trinickel aluminide(001) in #59, film thickness 4.3 Å | PET-MAD-S 1.6 (machine-learned potential) | surface energy per unit area: 2.13 J/m²